formula  space group  method  remark  result
beta-Ti  -  PBE+SOC  -  unit cell volume (2 atoms) 34.38 Å³; volume per atom 17.19 Å³
K2Cu2HfS4  C2/m  r2SCAN meta-GGA  -  unit cell volume 370.1 Å³; number of formula units Z 2
Zr6Pd16Al7  Fm-3m  DFT-LDA  -  unit cell volume (Z = 4) 1789 Å³; volume per atom 15.42 Å³
Hf2ON2  Pbcn  r2SCAN+rVV10  -  unit cell volume (Z = 4) 239.0 Å³
GeSc2TiO6  R3  optB88-vdW  -  unit cell volume (hexagonal axes) 362.1 Å³; number of formula units Z 3
Zn3Ru4O12  Im-3  r2SCAN meta-GGA  -  unit cell volume 410.8 Å³; number of formula units Z 2
BaYSb  P4/nmm  r2SCAN meta-GGA  -  unit cell volume 219.6 Å³; number of atoms in the cell 6; volume per atom 36.59 Å³
MgCdZnTeO6  R3  r2SCAN meta-GGA  -  unit cell volume (hexagonal axes, Z = 3) 338.4 Å³
Al2BAs3  P3m1  GGA-PBE  doubtful  unit cell volume (Z = 1) 122.4 Å³; volume per atom 20.40 Å³
NbCoCu4  F-43m  HSE06 hybrid DFT  -  unit cell volume (24 atoms) 297.6 Å³
BaPbTi3O8  Cm  SevenNet-l3i5 (machine-learned potential)  -  unit cell volume 386.1 Å³; number of atoms in the cell 26
ZrPtS4  P2/m  r2SCAN+D3(BJ)-ATM  -  unit cell volume 125.4 Å³; number of atoms in the cell 6
TiTa  Cmmm  PET-OMAD-S (machine-learned potential)  -  unit cell volume (Z = 2) 67.93 Å³
Na2H(OH)  P2_1/m  r2SCAN meta-GGA  -  unit cell volume 115.4 Å³; number of atoms in the cell 10
La2CuSi  R3m  GGA-PBEsol  -  unit cell volume (hexagonal axes, 12 atoms) 265.2 Å³
Cu3VO4  Pmn21  HSE06 hybrid DFT  -  unit cell volume (16 atoms) 188.3 Å³
BaPdHgGa  R3m  HSE06 hybrid DFT  -  unit cell volume (hexagonal axes) 317.4 Å³; number of atoms in the cell 12; volume per atom 26.45 Å³
ScIn3N4  P-43m  GFN1-xTB (tight binding)  -  unit cell volume 101.9 Å³; number of formula units Z 1; volume per atom 12.73 Å³
Ca2ZnSnN  P4/mmm  r2SCAN+D3(BJ)  -  unit cell volume (5 atoms) 101.0 Å³
PbCuF6  P-1  r2SCAN+U  -  unit cell volume (Z = 1) 109.4 Å³
Nb4CN3  Pm-3m  r2SCAN meta-GGA  -  unit cell volume 86.85 Å³; number of atoms in the cell 8
Ta2WMoP4  P-6m2  GGA-PBEsol  -  unit cell volume 118.4 Å³; number of formula units Z 1
SnWO5  Pmc21  SevenNet-0 (machine-learned potential)  -  unit cell volume 258.3 Å³; number of formula units Z 2
K2Pd(CN)4  C2/m  HSE06 hybrid DFT  -  unit cell volume (22 atoms) 472.1 Å³